Simulation summary

Compound	Space group	Case	Method	Result
cubic Ta$_2$NbIr	Fm-3m	-	r²SCAN	real part of the dielectric function at 633 nm -8.7; ε$_2$ at 633 nm 46
monoclinic CoNi$_2$Au$_3$Sn$_6$	C2/m	(100) slab, 6.3 Å thick film	r2SCAN+rVV10	work function Φ 4.6 eV
monoclinic Cu$_2$HgCl$_2$Br$_2$	C2	-	GGA-PBEsol	lowest zone-center optical phonon frequency (negative if imaginary) 28.84 1/cm
hexagonal gallium(II) sulfide	-	mobile holes (h⁺)	PBEsol on HSE06 bands	drift mobility at room temperature 62 cm²/(V s); weighted mobility μ$_w$ at room temperature 75 cm²/(V s); D(300 K) 1.6 cm²/s; carrier momentum relaxation time τ$_m$ at room temperature 20 fs; acoustic phonon contribution to resistivity (to the nearest 5%) 5; conductivity effective mass at room temperature 0.56 m0
Pbcm TlF(100) on Pnma CsPbBr3(010)	-	-	r2SCAN+rVV10 with HSE06 band edges	valence band step from CsPbBr$_3$ to TlF -0.609 eV; conduction band step from CsPbBr$_3$ to TlF 1.22 eV
rhombohedral HgGa$_4$As$_4$Se	R3m	Se on the As site, Wyckoff 3a (0, 0, 0.05), at the chemical potential limit that most favors the defect	r2SCAN+rVV10 with HSE06 band edges	formation energy (charge +1, Fermi level at VBM) -0.14 eV; formation energy (charge 0, Fermi level at VBM) 0.84 eV
triclinic K$_8$Cr$_4$UO$_{18}$(NO$_3$)$_2$	P-1	-	HSE	calculated smallest direct band-gap energy E$_g$,dir 4.24 eV; calculated SOC-corrected band gap 4.11 eV; calculated direct band gap with SOC 4.14 eV
orthorhombic Y$_2$Co$_4$SiGe	Amm2	in the ferromagnetic phase	GGA-PBEsol	formation enthalpy -0.6 eV/atom
CoSbP	Pbca	121Sb Mössbauer spectrum	r²SCAN	Sb isomer shift δ (vs. InSb) -0.60 mm/s; quadrupolar coupling constant at the Sb nucleus -4.30 mm/s; electric field gradient V$_{zz}$ at Sb 9.81 ×10²¹ V/m²; Sb-site field-gradient asymmetry parameter 0.50
Cmc21 BaZnF4(110) on P31c Si3N4(10-10)	-	-	r2SCAN+rVV10 with HSE06 band edges	valence band step from Si$_3$N$_4$ to BaZnF$_4$ -3.72 eV; conduction band step from Si$_3$N$_4$ to BaZnF$_4$ -2.70 eV
monoclinic Mg$_3$HfZr$_2$N$_6$	C2/m	-	r²SCAN	percentage change in lattice constant a for a volume change of 1% 0.36; relative change in lattice constant b (%) for a volume expansion of 1% 0.29; percent c-axis strain at 1% volumetric strain 0.37
Mn2Pd3Sn	C2/m	-	r²SCAN	V/N 16 Å³/atom